DFT results

According to r2SCAN shifted to the HSE06 gap with spin–orbit coupling, BiCuS₂ (R3̄m, No. 166) has a real part of the refractive index at 589 nm with the electric field perpendicular to c of 3.70 and a n_c(589 nm) of 3.68.
At the r2SCAN+U shifted to the HSE06 gap level, SrWF₅ (C2/c, No. 15) shows a refractive index along the b axis at 589 nm of 1.51, a n at 589 nm along the indicatrix axis 3° from the crystallographic c axis of 1.51 and a refractive index at 589 nm nearly normal to the bc plane of 1.52.
According to r2SCAN shifted to the HSE06 gap with spin–orbit coupling, CsAt₂ (I4/mmm, No. 139) has a real part of the refractive index at 589 nm with the electric field perpendicular to c of 1.91 and a n_c(589 nm) of 1.42.
At the r2SCAN shifted to the HSE06 gap level, SrZnIrO5 (C2/c) shows a refractive index at 589 nm in a direction 51° from the a axis of 3.65, a refractive index along the b axis at 589 nm of 3.71 and a n at 589 nm along the indicatrix axis 30° from the crystallographic c axis of 4.35.